First-principles data

At the r2SCAN with HSE06 band edges level, Sb on Te's site in Bi2TeO6 (P21/c) (in equilibrium with the phases into which the crystal would decompose) (remark: further charges may be stable) shows a formation energy with Fermi level at valence band top (charge +1) of 1.34 eV, a formation energy with Fermi level at valence band top (charge 0) of 1.94 eV and a formation energy with Fermi level at valence band top (charge -1) of 3.14 eV.

At the r2SCAN+rVV10 with HSE06 band edges level, N on O's site in C6H3Cl2OTl (P21/c) (in equilibrium with the phases into which the crystal would decompose) shows a formation energy with Fermi level at valence band top (charge 0) of 2.47 eV and a formation energy with Fermi level at valence band top (charge -1) of 4.33 eV.

According to r2SCAN with HSE06 band edges, C_N in BaSi2O2N2 (Pbcn) (growth conditions most conducive to defect formation) has a formation energy with Fermi level at valence band top (charge +1) of 1.41 eV, a formation energy with Fermi level at valence band top (charge 0) of 2.15 eV and a formation energy with Fermi level at valence band top (charge -1) of 4.42 eV.

According to r2SCAN with HSE06 band edges, O_i in barylite-1O (BaBe2Si2O7) (growth conditions most conducive to defect formation) has a formation energy with Fermi level at valence band top (charge +2) of 1.65 eV, a formation energy with Fermi level at valence band top (charge +1) of 2.05 eV, a formation energy with Fermi level at valence band top (charge 0) of 3.27 eV, a formation energy with Fermi level at valence band top (charge -1) of 6.75 eV and a formation energy with Fermi level at valence band top (charge -2) of 10.26 eV.

According to r2SCAN+rVV10 with HSE06 band edges, V_Br in C12H18Br4 (Cc) (lattice site 4a (0.36 0.02 0.31), host decomposition products as atomic reservoirs) has a formation energy with Fermi level at valence band top (charge +1) of 0.54 eV, a formation energy with Fermi level at valence band top (charge 0) of 1.44 eV and a formation energy with Fermi level at valence band top (charge -1) of 3.94 eV.

According to r2SCAN+rVV10 with HSE06 band edges, Ba on Sb's site in Ba2GeSb4S10 (P42/mbc) (site 8h at 0.04 0.84 0, in the growth that favours it most) has a formation energy with Fermi level at valence band top (charge +1) of 0.99 eV and a formation energy with Fermi level at valence band top (charge -1) of 1.63 eV.

At the r2SCAN with HSE06 band edges level, Fe_Ti in anatase (titania) (growth conditions most conducive to defect formation) (remark: further charges may be stable) shows a formation energy with Fermi level at valence band top (charge +1) of -0.15 eV, a formation energy with Fermi level at valence band top (charge 0) of 1.33 eV, a formation energy with Fermi level at valence band top (charge -1) of 2.87 eV and a formation energy with Fermi level at valence band top (charge -2) of 6.25 eV.

According to r2SCAN with HSE06 band edges, C on O's site in AgAlO2 (P63/mmc) (in equilibrium with the phases into which the crystal would decompose) has a formation energy with Fermi level at valence band top (charge +1) of 8.61 eV, a formation energy with Fermi level at valence band top (charge 0) of 9.59 eV, a formation energy with Fermi level at valence band top (charge -1) of 11.92 eV and a formation energy with Fermi level at valence band top (charge -2) of 14.91 eV.

According to r2SCAN+rVV10 with HSE06 band edges, Ba_K in K3AlAs2 (P-1) (2i site at (0.46, 0.42, 0.31), under the growth conditions most favorable for the defect) has a formation energy with Fermi level at valence band top (charge +1) of -0.53 eV.

According to r2SCAN+rVV10 with HSE06 band edges, La_Sn in La3CuSnSe7 (P6_3) (growth conditions most conducive to defect formation) has a formation energy with Fermi level at valence band top (charge 0) of 2.78 eV and a formation energy with Fermi level at valence band top (charge -1) of 2.83 eV.

According to r2SCAN with HSE06 band edges, C_Sn in half-Heusler zirconium nickel stannide (growth conditions most conducive to defect formation) has a formation energy with Fermi level at valence band top (charge +2) of 4.93 eV, a formation energy with Fermi level at valence band top (charge +1) of 4.63 eV and a formation energy with Fermi level at valence band top (charge 0) of 4.62 eV.

At the r2SCAN with HSE06 band edges level, V_O in Ba2ZrTiO6 (Fm-3m) (growth conditions most conducive to defect formation) shows a formation energy with Fermi level at valence band top (charge +2) of -6.05 eV and a formation energy with Fermi level at valence band top (charge +1) of -2.37 eV.